Simulation summary

SrCuIn (P21/m) by r2SCAN meta-GGA => ε_1 at 633 nm -4.8, ε″(633 nm) 15
Cd₄ZnS₄Se (Imm2) by Stillinger-Weber (force field) => volume 24 Å³/atom
YZr₂Ga (Cmcm) by r2SCAN meta-GGA => d_NN(Zr–Ga) 2.98 angstrom, d_NN(Y–Ga) 3.07 angstrom
CuPdO₃ (P-1) by r2SCAN shifted to the HSE06 gap => refractive index extrapolated to infinite wavelength 3.14, optical dielectric constant 9.85, refractive index at 589 nm 3.62, long-wavelength Δn 0.053, 589 nm birefringence 0.061, photon energy hν at the 1 per micron onset of direct absorption 2.50 eV
LuCu₂As₂ (P-3m1) by PBEsol+U+SOC => electronic density of states near the Fermi level (within about 0.2 eV) 0.393 states/eV per atom
glassy germanium gallium tantalum oxide (Ga/(Ge+Ga+Ta) = 0.18, Ta/(Ge+Ga+Ta) = 0.09) by r2SCAN meta-GGA (remark: a learned potential made the glass) => static dielectric constant 7.239
Si₃C₂Ge (I-4m2), -3% biaxial strain in the (100) plane by DFT (PBEsol) => electronic density of states near the Fermi level (within about 0.2 eV) 0.151 states/eV per atom, unscreened plasma energy averaged over polarisation directions 4.255 eV, direction-averaged resistivity scaling figure of merit (ρ_0λ) 23.06 10⁻¹⁶ Ω m², strain energy 17.71 meV/atom, mean biaxial stress (tension positive) -5.555 GPa
PtLi₂Cu₄ (I4/mmm) by DFT (PBEsol) => intrinsic resistivity at 300 K 7 micro-ohm cm
Cs₂UO₂(P₂O₇) (Pmmn), C replacing O, site 2b at 0.25 0.75 0.09 by r2SCAN with HSE06 band edges (remark: further charges may be stable) => zero-phonon line energy E_ZPL for capture of an electron by the defect with charge +1 2.40 eV
In2Al2As3Sb (Pmm2) by GW (G₀W₀@r2SCAN) => calculated band-gap energy 1.2 eV
glassy Ge–P–Te–Se (15 at.% Ge, 10 at.% P, 35 at.% Te and 40 at.% Se) by r2SCAN+rVV10 (remark: a learned potential made the glass; this method failed its lab check; its conductivities tend to be low) => Allen–Feldman thermal conductivity κ_AF at T = 600 K 0.124 W/m·K
Ag₂CuSn (P4/mmm) by r2SCAN+SOC => volume 17 Å³/atom
MnIr₀.₅Rh₀.₅ (Pm-3m), random alloy by r2SCAN meta-GGA => ΔH_mix 44.8 meV/atom, alloy interaction parameter 0.359 eV per shared site, net spin moment m_s 0.00 μB/atom, mass density 12.06 g/cm^3, relative volume deviation from Vegard's law 0.7 %
Ti(0001)/zinc blende-type BN(110) by r2SCAN+rVV10 (remark: this method failed its lab check) => interfacial work of separation 3.65 J/m^2, work of adhesion W_ad (at most 2γ_metal) 3.65 J/m^2, contact angle 59 degrees
TiCoIn (P-62m) by r2SCAN meta-GGA => elastic tensor component C11 183 GPa, elastic tensor component C12 147 GPa, elastic tensor component C13 84.4 GPa, elastic tensor component C33 189 GPa, elastic tensor component C44 72.3 GPa
ZrCoAs (F-43m), -1.2% biaxial strain in the (001) plane by r2SCAN meta-GGA => lowest zone-center optical phonon frequency (negative if imaginary) 213.6 cm^-1, average κ_L at 300 K 23.10 W/m·K, phonon thermal conductivity perpendicular to the c-axis at 300 K 23.34 W/m·K, lattice thermal conductivity parallel to c (300 K) 22.62 W/m·K, average κ_L at 300 K (isotopically pure) 23.90 W/m·K
orthorhombic V₃B₄(001) deposited on perovskite GdScO₃(001) by r2SCAN+rVV10 (remark: this method failed a lab check: work of separation) => interfacial work of separation 2.33 J/m^2
KPuO(PO₄) (C2/c) by r2SCAN shifted to the HSE06 gap => calculated absorption onset relative to the band gap 0.39 eV, photon energy hν at the 10 per micron onset of direct absorption 3.22 eV, absorption coefficient at 589 nm from direct transitions 0.00 per μm, limiting efficiency of a 0.5-micrometre-thick solar cell based on the direct absorption spectrum 3.5 %
KMgBi (001) (Pnma) by r2SCAN meta-GGA => surface energy γ 0.4 J/m^2
SrAu2Ga2 (Fddd) by HSE06 hybrid DFT => calculated band-gap energy 0.0 eV
Co₉Al (P4/m), double counting: fixed, bands: r2scan, kelvin: 600 by r2SCAN+DMFT at 600 K with a fixed double counting => smaller of the magnetic-ion shares of the valence and conduction band edge states in DMFT, taken as 0 when no gap exists or a wide band sets it 0.00 %, DMFT lasting moment m averaged over the Co sites 0.87 Bohr magnetons
SrCrSn(PO₄)₃ (R-3) by r2SCAN+U and HSE06 => optical dielectric constant 2.86, ionic permittivity 6.34, index of refraction 1.69, n_max − n_min 0.026, normal-incidence reflectance below the band gap 0.066, electronic contribution to the polarizability 21.1 Å³ per formula unit
C₉H₉Br₂CuN₂ (C2/m) by r2SCAN+rVV10 => density-of-states mass of conduction electrons 6.6 m_0, CB effective density of states at 300 K 4.3e+20 per cm³, energy separation to the next conduction band 0.24 eV, effective mass of a hole (m*_h) 14 m_0, DOS effective mass m*_DOS (holes) 19 m_0, effective DOS N_v (T = 300 K) 2.1e+21 per cm³
CdZnAs4 (P21/c) by HSE06 hybrid DFT => calculated minimum direct energy gap 0.51 eV, calculated band gap with SOC 0.50 eV